Computed values

Compound & Space group & System & Theory & Remark & Result \\
\hline
PtHfGe & #62 & - & PET-MAD-S 1.6 (machine-learned potential) & - & ΔE (vs. F$\bar{4}$3m phase) 107.5 meV/atom \\
Ca2RuSi2 & C2/m & - & PBEsol & - & N(E) within ~0.2 eV of E$_{F}$ 0.517 states/eV per atom; shear modulus (VRH average) 44.59 GPa; VRH-averaged elastic modulus E 110.0 GPa; ν$_{VRH}$ 0.234; v$_{L}$ (polycrystal) 5.722 km s⁻¹; v$_{t}$ (polycrystal) 3.374 km s⁻¹ \\
WNbO$_{4}$F$_{2}$ & #123 & - & r²SCAN & - & smallest principal plasma frequency ħω_p 0.82 eV; intermediate principal plasma energy normalized to the largest 1; α$_{sol}$ (flat surface) 53 %; visible light transmittance of a film 10 nm thick 98 %; quasi-static Q$_{LSPR}$ (−ε$_{1}$/ε$_{2}$) at 633 nm 0.00; power reflection coefficient at 633 nm 2 % \\
CsB$_{3}$O$_{5}$ & #19 & - & r²SCAN & signs depend on the cell's orientation & r$_{41}$ 1.62 pm/V; r$_{63}$ 1.61 pm/V; r$_{52}$ 1.57 pm/V \\
PbCs$_{2}$Br$_{2}$Cl$_{4}$ & #139 & - & HSE06 & - & theoretical energy band gap 1.76 eV \\
Mo$_{6}$NbTa$_{5}$ (001) & #71 & film 13.5 angstroms in thickness & PBEsol & - & surface energy σ 3.01 J/m² \\
SnSc$_{3}$N$_{2}$ & #194 & - & r²SCAN+rVV10 & - & G 102 GPa; Young's modulus 246 GPa \\
LaMgPd2Zn2 & P-3m1 & - & r²SCAN & - & ω$_{p}$ 4.64 eV; RMS Fermi velocity 6.24 ×10⁵ m/s; bulk resistivity × electron mean free path 15.1 ×10⁻¹⁶ Ω m²; ω$_{p}$,min 3.50 eV; ħω_p (max) 5.12 eV; figure of merit ρλ along the optimal transport axis 12.6 ×10⁻¹⁶ Ω m² \\